DFT results

According to DFT (r2SCAN), MgZr2 (I4/mmm, no. 139) has a colour CIELAB (L*) of 80, a colour CIELAB (a*) of 1, a colour CIELAB (b*) of -1 and a colour CIELAB (C*) of 2. At the r2SCAN+rVV10 level, a-(Al2O3)0.46(HfO2)0.234(ZrO2)0.234(SiO2)0.073 (remark: a learned potential made the glass) shows a density of 4.773 g/cm³, a Young's modulus of 146.757 GPa, a mean coordination of the cations of 5.158, a mean bond length of 1.926 Å and a formation energy of -3.366 eV/atom. At the BEEF-vdW level, Sc2RuCo (P4/mmm, no. 123) shows a lowest optical phonon at the zone centre (negative if imaginary) of 148.7 cm⁻¹. At the DFT (r2SCAN) level, Sc4MgIr2Zn (R-3m, no. 166) shows an interband ε2 (0.5 eV) of 51, an interband ε2 (0.75 eV) of 35, an interband ε2 (1 eV) of 26, an interband ε2 (1.25 eV) of 16, an interband ε2 (1.5 eV) of 12 and an interband ε2 (2 eV) of 11. According to r2SCAN+rVV10, Lu2CAt2 (P-3m1, no. 164) has a rms displacement along one axis at 0 K (Lu) of 0.033 Å, a rms displacement along one axis at 0 K (C) of 0.064 Å and a rms displacement along one axis at 0 K (At) of 0.034 Å. At the r2SCAN with HSE06 band edges level, F on O's site in bixbyite In2O3 (Ia-3) (in the growth that favours it most) (remark: further charges may be stable; Its formation energy is below zero at every Fermi level, so either the crystal takes up this defect in bulk, or a competing phase that would limit it isn't listed) shows a formation energy with Fermi level at valence band top (charge +1) of -2.84 eV and a formation energy with Fermi level at valence band top (charge 0) of -0.27 eV. According to hybrid DFT (HSE06), Na3TiF6 (P21/c, no. 14) has a calculated band gap of 3.36 eV. At the hybrid DFT (HSE06) level, LuCmN2 (R-3m, no. 166) shows a calculated band gap of 0.00 eV. According to r2SCAN with hybrid band edges, GaN with an a-Ba0.7Sc0.3O1.15 overlayer (remark: a learned potential made the glass; this method failed a lab check: barrier for electrons) has an electron barrier of 0.993 eV. At the DFT-PBEsol level, CaSnS2 (P4/mmm) shows an energy of formation of -1.34 eV/atom. At the DFT (r2SCAN) level, Mn4AuSiC2 (P-6m2) shows a states at Fermi level with spin-orbit coupling of 0.37 per eV per atom. At the DFT (r2SCAN) level, Li10N3At (P-6m2, no. 187) shows a hole mass (in the ab plane) of 1.6 m_e and a hole mass (along c) of 3.1 m_e. At the PET-OMat-S (machine-learned potential) level, Ca4As2HBr (R-3m, no. 166) (ordering with R-3m symmetry, 20% of pairs unlike) (remark: doubtful: the cell's symmetry or starting geometry may have kept it from a lower structure) shows an energy of formation of -0.98 eV/atom. According to HSE06+D3, HfSn3SSe7 (P3m1, no. 156) has a volume of 26.0 Å³/atom. At the r2SCAN+rVV10 with HSE06 band edges level, Sb at the Sn position (SbSn) in BaAg2SnSeS3 (P1, no. 1) (under the most favorable growth conditions for the defect) shows a formation energy with Fermi level at valence band top (charge +1) of 0.63 eV and a formation energy with Fermi level at valence band top (charge -1) of 1.20 eV. According to r2SCAN+U+rVV10, Cs3RbMn2Cl9 (P-3m1, no. 164) has a calculated band gap of 0.00 eV. According to evGW0@r2SCAN, K2Na2SnO4 (C2/m, no. 12) has a calculated band gap of 2.94 eV. According to r2SCAN+rVV10 with HSE06 band edges, F-43m GaSb(111)A on P-3m1 SrMg2As2(0001) has a valence offset (film less substrate) of 0.83 eV and a conduction offset (film less substrate) of -0.42 eV. At the r2SCAN+U level, TiTa2O6 (C2/m, no. 12) shows an energy of formation of -3.12 eV/atom. At the r2SCAN+rVV10 level, C13H15Cl2NO3Ru (P-1, no. 2) shows a nearest neighbours (Ru–C) of 2.16 Å. According to DFT (r2SCAN), V2Pd3Pt3 (Pmmm, no. 47) has an energy of formation of -0.41 eV/atom. At the r2SCAN with HSE06 band edges level, the TaGe2/SiGe (110) metal-semiconductor junction shows an electron barrier of 0.587 eV and a hole barrier of 0.447 eV. At the r2SCAN+rVV10 level, ScOBr (Pmmn) shows a net moment of 0.00 μB/atom. At the DFT (r2SCAN) level, BaSr5Zn4 (P4/mmm) shows a net moment of 0.03 μB/atom. At the r2SCAN+rVV10 with HSE06 band edges level, cubic Y2O3 (110) on rhombohedral LaAlO3 (11-20) shows a valence offset (film less substrate) of 0.24 eV and a conduction offset (film less substrate) of 0.67 eV. At the r2SCAN shifted to the HSE06 gap level, KLi3TiO4 (P-1, no. 2) shows a refractive index at long wavelengths of 1.75, an electronic permittivity of 3.06, a refractive index at 589 nm of 1.77, a birefringence at long wavelengths of 0.009, a birefringence at 589 nm of 0.009 and a Abbe number of 41. According to DFT (r2SCAN), MgIn9Ga2 (P4/mmm, no. 123) has a permittivity at 633 nm (ε1) of -44 and a permittivity at 633 nm (ε2) of 17. According to DFT (LDA), Pt2AuIn (P4/mmm) has a volume of 16.2 Å³/atom. According to DFT (r2SCAN), TiRuRhZn (P4mm, no. 99) has a shear modulus of 89.8 GPa, a Young's modulus of 236 GPa, a Poisson ratio of 0.31, a density of 9.48 g/cm³, a hydrostatic bulk modulus of 211 GPa and a universal anisotropy index of 0.06. At the r2SCAN+rVV10 level, ordered Cs0.25Rb0.75H (I4/mmm, no. 139) shows a field gradient Vzz (Cs) of 3.47 ×10²¹ V/m², a field gradient's asymmetry (Cs) of 0.00, a quadrupole coupling size (Cs) of 0.288 MHz and a highest NQR line (Cs) of 0.062 MHz. According to DFT (r2SCAN), the Y2CrO6 (20-1) surface (C2/c, no. 15) (terminated by 2 O, with O beneath, from the bulk band edges) has a surface electron affinity of 5.04 eV. According to r2SCAN shifted to the HSE06 gap+SOC, C10H10Cl4I2N2O2U (C2/m) has a refractive index at 589 nm (at 43° from a) of 1.64, a refractive index at 589 nm (along b) of 1.83 and a refractive index at 589 nm (at 30° from c) of 2.03.